| formula | symmetry | method | electronic specific heat coefficient γ [mJ/(mol K²)] |
|---|---|---|---|
| InPo | Fm-3m | PBEsol with the coupling to phonons | 3.36 |
| Zr2Ge2SbTe | P4mm | PBEsol with the coupling to phonons | 5.63 |
| ScHfRu2 | Fm-3m | PBEsol with the coupling to phonons | 4.48 |
| TlPbSe2 | P4/mmm | PBEsol with the coupling to phonons | 10.79 |
| rhodium dihydride (RhH2) | Fm-3m | PBEsol with the coupling to phonons | 2.42 |
| LiZnAl6 | Fm-3m | PBEsol with the coupling to phonons | 10.17 |
| Y2B3C5 | Amm2 | PBEsol with the coupling to phonons | 6.45 |
| Li2CuAl | R-3m | PBEsol with the coupling to phonons | 4.11 |